NiPd3S4 (space group #84) / DFT (r2SCAN) / cell volume (16 atoms): 267.7 Å³
CuMn4V5 (space group #123) / DFT (PBEsol) / cell volume (10 atoms): 116.1 Å³ / volume per atom: 11.61 Å³
TaB (tantalum monoboride) (space group #225) / DFT (PBEsol) / cell volume: 94.86 Å³ / number of atoms in the cell: 8
C2Nb3Sn2 (space group #166) / DFT (r2SCAN) / cell volume (hexagonal axes): 328.0 Å³ / number of formula units Z: 3
cubic antiperovskite OSnSr3 / DFT (r2SCAN) / cell volume: 136.3 Å³ / number of atoms in the cell: 5 / volume per atom: 27.26 Å³
CoN (cobalt mononitride) (space group #216) / HISS / cell volume: 72.88 Å³ / number of atoms in the cell: 8
Ba2CaOsO6 (space group I4/m) / DFT (PBEsol) (remark: not the ground state; doubtful: the cell's symmetry or starting geometry may have kept it from a lower structure) / cell volume: 286.3 Å³ / number of formula units Z: 2
MgSe2Sr (space group #123) / AM05 / cell volume: 103.8 Å³ / number of formula units Z: 1
Al5Ir4Pt (space group #83) / PET-OMat-S (machine-learned potential) / cell volume (10 atoms): 139.3 Å³
Na2MgSbBr (space group P4/nmm) / optB86b-vdW / cell volume (Z = 2): 277.8 Å³ / volume per atom: 27.78 Å³
Ag3CuF6 (space group #164) / DFT (r2SCAN) / cell volume: 153.6 Å³ / number of formula units Z: 1 / volume per atom: 15.36 Å³
Mg3LaAl8 (space group P3m1) / DFT (r2SCAN) / cell volume: 234.2 Å³ / number of atoms in the cell: 12
Cu5Nb (space group #167) / DFT (PBE) / cell volume (hexagonal axes, 36 atoms): 470.0 Å³
Lu2(CN2)Br4 (space group C2/m) / r2SCAN+D4 / cell volume (Z = 2): 459.5 Å³
Co5Hf (space group #216) / DFT (r2SCAN) / cell volume (Z = 4): 299.5 Å³
HfZrTiS6 (space group Cm) / HSE06+D3(BJ) / cell volume (Z = 2): 364.0 Å³
As2Ga3Sb (space group #119) / DFT (PBEsol) / cell volume: 295.4 Å³ / number of formula units Z: 2
Al4AsNP2 (space group #8) / N12 / cell volume: 276.6 Å³ / number of formula units Z: 2 / volume per atom: 17.29 Å³
Ag2W2O7 (silver ditungstate) (space group #36) / hybrid DFT (HSE06) / cell volume: 595.3 Å³ / number of atoms in the cell: 44
AlCMn3 (space group #63) / DFT (r2SCAN) / cell volume (Z = 4): 235.0 Å³
C4Hf3Ta (space group #221) / PET-OMAD-S (machine-learned potential) / cell volume: 94.79 Å³ / number of formula units Z: 1
AuCaPSr (space group #216) / N12-SX / cell volume: 392.7 Å³ / number of atoms in the cell: 16 / volume per atom: 24.54 Å³
HfNbO4 (space group #141) / DFT (PBE) / cell volume (Z = 4): 256.6 Å³ / volume per atom: 10.69 Å³
Pd2ScZn3 (space group #99) / DFT (PBEsol) / cell volume (6 atoms): 90.37 Å³